Within r²SCAN, Sr5PtAg (P21/m) is found to have a N_4d(E_F) of Sr in states/(eV·Sr atom) of 0.70, a N_5d(E_F) of Pt in states/(eV·Pt atom) of 0.087 and a N_4d(E_F) of Ag in states/(eV·Ag atom) of 0.026.
Within r²SCAN, Sc3IrIn3Ge2 (P-62m) is found to have a N_3d(E_F) of Sc in states/(eV·Sc atom) of 0.56, a N_5d(E_F) of Ir in states/(eV·Ir atom) of 0.15, a N_5s(E_F) of In in states/(eV·In atom) of 0.013, a N_5p(E_F) of In in states/(eV·In atom) of 0.11, a N_4s(E_F) of Ge in states/(eV·Ge atom) of 0.011 and a N_4p(E_F) of Ge in states/(eV·Ge atom) of 0.060.
La4Ni2Au (Cc) was studied in r²SCAN, where its N_5d(E_F) of La in states/(eV·La atom) equals 1.00, its N_4f(E_F) of La in states/(eV·La atom) equals 0.10, its N_3d(E_F) of Ni in states/(eV·Ni atom) equals 0.27 and its N_5d(E_F) of Au in states/(eV·Au atom) equals 0.074.
Within r²SCAN, ErCr2Si2 (I4/mmm) is found to have a N_5d(E_F) of Er in states/(eV·Er atom) of 0.40, a N_3d(E_F) of Cr in states/(eV·Cr atom) of 0.58 and a N_3p(E_F) of Si in states/(eV·Si atom) of 0.19.
Within r²SCAN, La6Co2Ru (C2/m) is found to have a N_5d(E_F) of La in states/(eV·La atom) of 0.72, a N_4f(E_F) of La in states/(eV·La atom) of 0.066, a N_3d(E_F) of Co in states/(eV·Co atom) of 0.30 and a N_4d(E_F) of Ru in states/(eV·Ru atom) of 0.17.
Within r²SCAN, NiPt3Si4 (P21/m) is found to have a N_3d(E_F) of Ni in states/(eV·Ni atom) of 0.39, a N_5d(E_F) of Pt in states/(eV·Pt atom) of 0.17 and a N_3p(E_F) of Si in states/(eV·Si atom) of 0.18.
Li3Mn2TiSe6 (C2/m) was studied in r²SCAN, where its N_3d(E_F) of Mn in states/(eV·Mn atom) equals 0.41, its N_3d(E_F) of Ti in states/(eV·Ti atom) equals 0.44 and its N_4p(E_F) of Se in states/(eV·Se atom) equals 0.42.
Within r²SCAN, Fe2RhPt5 (Pbam) is found to have a N_3d(E_F) of Fe in states/(eV·Fe atom) of 0.46, a N_4d(E_F) of Rh in states/(eV·Rh atom) of 0.83 and a N_5d(E_F) of Pt in states/(eV·Pt atom) of 0.54.
Within r²SCAN+rVV10, Rb3SnSb3 (Cm) is found to have a N_5s(E_F) of Sn in states/(eV·Sn atom) of 0.002, a N_5p(E_F) of Sn in states/(eV·Sn atom) of 0.010, a N_5s(E_F) of Sb in states/(eV·Sb atom) of 0.003 and a N_5p(E_F) of Sb in states/(eV·Sb atom) of 0.026.
Within r²SCAN, Nb3In (P4/mmm) is found to have a N_4d(E_F) of Nb in states/(eV·Nb atom) of 0.63, a N_5s(E_F) of In in states/(eV·In atom) of 0.011 and a N_5p(E_F) of In in states/(eV·In atom) of 0.22.
Pd6Cu5As (Immm) was studied in r²SCAN, where its N_4d(E_F) of Pd in states/(eV·Pd atom) equals 0.22, its N_3d(E_F) of Cu in states/(eV·Cu atom) equals 0.14, its N_4s(E_F) of As in states/(eV·As atom) equals 0.076 and its N_4p(E_F) of As in states/(eV·As atom) equals 0.46.
Within r²SCAN, Pd4AgZn15 (P4/mmm) is found to have a N_4d(E_F) of Pd in states/(eV·Pd atom) of 0.13, a N_4d(E_F) of Ag in states/(eV·Ag atom) of 0.028 and a N_3d(E_F) of Zn in states/(eV·Zn atom) of 0.005.
Within r²SCAN, ScFe2Pd8 (C2/m) is found to have a N_3d(E_F) of Sc in states/(eV·Sc atom) of 0.35, a N_3d(E_F) of Fe in states/(eV·Fe atom) of 0.86 and a N_4d(E_F) of Pd in states/(eV·Pd atom) of 0.24.
CrZn4 (I4/m) was studied in r²SCAN, where its N_3d(E_F) of Cr in states/(eV·Cr atom) equals 0.43 and its N_3d(E_F) of Zn in states/(eV·Zn atom) equals 0.006.
Within r²SCAN, BiSc3N2 (P63/mmc) is found to have a N_6s(E_F) of Bi in states/(eV·Bi atom) of 0.021, a N_6p(E_F) of Bi in states/(eV·Bi atom) of 0.37, a N_3d(E_F) of Sc in states/(eV·Sc atom) of 0.60 and a N_2p(E_F) of N in states/(eV·N atom) of 0.039.
CrCoP2 (Pmn21) was studied in r²SCAN, where its N_3d(E_F) of Cr in states/(eV·Cr atom) equals 0.48, its N_3d(E_F) of Co in states/(eV·Co atom) equals 0.60 and its N_3p(E_F) of P in states/(eV·P atom) equals 0.11.
Mg8AuGa2 (Immm) was studied in r²SCAN, where its N_5d(E_F) of Au in states/(eV·Au atom) equals 0.046, its N_4s(E_F) of Ga in states/(eV·Ga atom) equals 0.048 and its N_4p(E_F) of Ga in states/(eV·Ga atom) equals 0.46.
Sr2AgZn7 (P-4m2) was studied in r²SCAN, where its N_4d(E_F) of Sr in states/(eV·Sr atom) equals 0.95, its N_4d(E_F) of Ag in states/(eV·Ag atom) equals 0.038 and its N_3d(E_F) of Zn in states/(eV·Zn atom) equals 0.007.
Within r²SCAN, Sc3AsSe2 (C2/m) is found to have a N_3d(E_F) of Sc in states/(eV·Sc atom) of 0.87, a N_4s(E_F) of As in states/(eV·As atom) of 0.004, a N_4p(E_F) of As in states/(eV·As atom) of 0.051 and a N_4p(E_F) of Se in states/(eV·Se atom) of 0.065.
Mn3Rh (I4/mmm) was studied in r²SCAN, where its N_3d(E_F) of Mn in states/(eV·Mn atom) equals 0.33 and its N_4d(E_F) of Rh in states/(eV·Rh atom) equals 0.24.
Within r²SCAN, Pd8SiP2 (C2/m) is found to have a N_4d(E_F) of Pd in states/(eV·Pd atom) of 0.25, a N_3p(E_F) of Si in states/(eV·Si atom) of 0.34 and a N_3p(E_F) of P in states/(eV·P atom) of 0.42.
LaAl2Ge2 (P-3m1) was studied in r²SCAN, where its N_5d(E_F) of La in states/(eV·La atom) equals 0.72, its N_4f(E_F) of La in states/(eV·La atom) equals 0.11, its N_3p(E_F) of Al in states/(eV·Al atom) equals 0.13, its N_4s(E_F) of Ge in states/(eV·Ge atom) equals 0.043 and its N_4p(E_F) of Ge in states/(eV·Ge atom) equals 0.13.
Within r²SCAN, rhombohedral Cr2Se3 is found to have a N_3d(E_F) of Cr in states/(eV·Cr atom) of 0.019 and a N_4p(E_F) of Se in states/(eV·Se atom) of 0.037.
Within r²SCAN+rVV10, Ca6AuBi5 (Cmmm) is found to have a N_3d(E_F) of Ca in states/(eV·Ca atom) of 0.19, a N_5d(E_F) of Au in states/(eV·Au atom) of 0.019, a N_6s(E_F) of Bi in states/(eV·Bi atom) of 0.018 and a N_6p(E_F) of Bi in states/(eV·Bi atom) of 0.67.
CaAg8Zn2 (C2/m) was studied in r²SCAN, where its N_3d(E_F) of Ca in states/(eV·Ca atom) equals 0.37, its N_4d(E_F) of Ag in states/(eV·Ag atom) equals 0.030 and its N_3d(E_F) of Zn in states/(eV·Zn atom) equals 0.004.
Within r²SCAN, MgZr2Ir5B2 (P4/mbm) is found to have a N_4d(E_F) of Zr in states/(eV·Zr atom) of 0.41, a N_5d(E_F) of Ir in states/(eV·Ir atom) of 0.27 and a N_2p(E_F) of B in states/(eV·B atom) of 0.066.
ZrNiIn2 (Cmcm) was studied in r²SCAN, where its N_4d(E_F) of Zr in states/(eV·Zr atom) equals 0.91, its N_3d(E_F) of Ni in states/(eV·Ni atom) equals 0.40, its N_5s(E_F) of In in states/(eV·In atom) equals 0.024 and its N_5p(E_F) of In in states/(eV·In atom) equals 0.15.
Ti4ZnSnN2 (P-6m2) was studied in r²SCAN, where its N_3d(E_F) of Ti in states/(eV·Ti atom) equals 0.92, its N_3d(E_F) of Zn in states/(eV·Zn atom) equals 0.020, its N_5s(E_F) of Sn in states/(eV·Sn atom) equals 0.034, its N_5p(E_F) of Sn in states/(eV·Sn atom) equals 0.23 and its N_2p(E_F) of N in states/(eV·N atom) equals 0.052.
Ce2AgO2S2 (P-3m1) was studied in r²SCAN, where its N_4d(E_F) of Ag in states/(eV·Ag atom) equals 0.002, its N_5d(E_F) of Ce in states/(eV·Ce atom) equals 0.023, its N_4f(E_F) of Ce in states/(eV·Ce atom) equals 2.30, its N_2p(E_F) of O in states/(eV·O atom) equals 0.027 and its N_3p(E_F) of S in states/(eV·S atom) equals 0.021.
Within r²SCAN, CeOsGe3 (I4mm) is found to have a N_5d(E_F) of Ce in states/(eV·Ce atom) of 0.26, a N_4f(E_F) of Ce in states/(eV·Ce atom) of 1.05, a N_5d(E_F) of Os in states/(eV·Os atom) of 0.57, a N_4s(E_F) of Ge in states/(eV·Ge atom) of 0.050 and a N_4p(E_F) of Ge in states/(eV·Ge atom) of 0.22.
Ba2Au4InGe3 (P-4m2) was studied in r²SCAN, where its N_5d(E_F) of Ba in states/(eV·Ba atom) equals 0.46, its N_5d(E_F) of Au in states/(eV·Au atom) equals 0.12, its N_5s(E_F) of In in states/(eV·In atom) equals 0.091, its N_5p(E_F) of In in states/(eV·In atom) equals 0.50, its N_4s(E_F) of Ge in states/(eV·Ge atom) equals 0.045 and its N_4p(E_F) of Ge in states/(eV·Ge atom) equals 0.55.
Within r²SCAN, Sr2ZnSn2 (C2/m) is found to have a N_4d(E_F) of Sr in states/(eV·Sr atom) of 0.083, a N_3d(E_F) of Zn in states/(eV·Zn atom) of 0.002, a N_5s(E_F) of Sn in states/(eV·Sn atom) of 0.012 and a N_5p(E_F) of Sn in states/(eV·Sn atom) of 0.080.